HSE06 gives neutral interstitial oxygen in Mg2WRh3 in No. 123 (24-atom cell) a mean density of states in a window of roughly ±0.4 eV centred on E_F of 0.422 states/eV per atom. r²SCAN+rVV10 gives Ca2HgCl6 in C2/m a calculated minimum direct band gap with spin-orbit coupling of 3.13 eV. r2SCAN predicts that the (10-10) facet of Ti6ON2 in No. 162 (Ti2N termination above Ti2N) has an electron work function of 3.1 eV. r²SCAN+rVV10 gives CaZn(TeO3)2 in No. 15 a 2p-projected electron count per O site in the occupied bands of 5.1 and a VBM-referenced center of mass of the occupied O 2p partial DOS of -2.51 eV. r2SCAN predicts that LaRh4Ir2 in No. 139 has a nearest-neighbour Ir–Ir distance of 2.61 angstrom, a nearest-neighbour Rh–Rh distance of 2.66 angstrom and a shortest La–Rh bond length of 2.80 angstrom. r2SCAN predicts that LiBiSe2 in No. 166 has a magnitude of the Bi quadrupole coupling constant of 33.7 MHz, a highest-frequency Bi NQR line of 5.61 MHz, a main component V_zz of the EFG tensor at Se of 1.98 ×10²¹ V/m² and an EFG asymmetry parameter η at the Se site of 0.00. r2SCAN predicts that Y2CoAl4Ge2 in No. 139 has a wavelength of the dip in R(λ) of 530 nm and a dip reflectivity R_dip of 43 %. HSE06 predicts that TlBa2TaO6 in No. 148 has a calculated E_g of 3.8 eV. r2SCAN gives α-samarium metaborate (at 600 K) a median heat-carrier speed in the least thermally conductive direction of 2.2 km s⁻¹ and a median lifetime of heat-carrying phonons along the direction of lowest thermal conductivity of 1.9 ps. HSE06 + spin-orbit coupling gives Ca5Al2Sb6 in No. 55 a Seebeck tensor component S_cc at room temperature without doping of 168 μV/K, a Seebeck tensor component S_cc at 600 K without doping of 138 μV/K and a Seebeck tensor component S_cc at 900 K without doping of 135 μV/K. r2SCAN predicts that Zn3Ga12Al in No. 2 has an elastic tensor component C44 of 19.1 GPa, an elastic tensor component C55 of 31.1 GPa, an elastic tensor component C66 of 28.7 GPa, an elastic tensor component C14 of -4.2 GPa, an elastic tensor component C15 of 9.7 GPa and an elastic tensor component C16 of 14.7 GPa. r²SCAN+rVV10 predicts that C16H11MnN4O3 in No. 2 has a main component V_zz of the EFG tensor at Mn of 7.48 ×10²¹ V/m², an EFG asymmetry parameter η at the Mn site of 0.06, a magnitude of the Mn quadrupole coupling constant of 59.7 MHz and a highest-frequency Mn NQR line of 17.9 MHz. r2SCAN predicts that SrPdAgGa2 in No. 129 has an avg. Bader charge (Sr) of 1.42 e, an avg. Bader charge (Pd) of -0.76 e, an avg. Bader charge (Ag) of -0.76 e and an avg. Bader charge (Ga) of 0.05 e. r²SCAN with HSE06 band edges gives a VPt3/AlGaN2(0001) Schottky junction (remark: this method failed its lab check) a barrier height Φ_Bn of 1.52 eV and a barrier height Φ_Bp of 2.67 eV. r²SCAN + spin-orbit coupling predicts that electrons in the conduction band of hexagonal diamond silicon (remark: The undoped crystal's own electrons and holes change the coefficient by 10 μV/K or more up to 10¹⁸ per cm³ at 600 K and up to 10¹⁹ at 900 K, and the second set's often at heavier doping and lower temperature too. Those values hang on the gap, and on giving electrons and holes the same relaxation time. r2SCAN usually makes a gap too narrow. HSE06 gives these bands a gap of 0.95 eV) has a Seebeck coefficient (1e+18 cm⁻³ doping, 600 K) of -583 μV/K, a Seebeck coefficient (1e+19 cm⁻³ doping, 600 K) of -411 μV/K, a Seebeck coefficient (1e+20 cm⁻³ doping, 600 K) of -225 μV/K and a Seebeck coefficient (1e+21 cm⁻³ doping, 600 K) of -97 μV/K. r2SCAN gives BiSc5Se4 in No. 71 an avg. Bader charge (Bi) of -1.58 e, an avg. Bader charge (Sc) of 1.57 e and an avg. Bader charge (Se) of -1.57 e.